Fe10MnTa9Sb10 (No. 25) | r2SCAN meta-GGA | ΔHf -0.13 eV atom⁻¹
AlGaNSb (No. 26) | DFT-LDA (remark: doubtful: it includes the strain energy of another functional's geometry) | ΔHf -0.36 eV atom⁻¹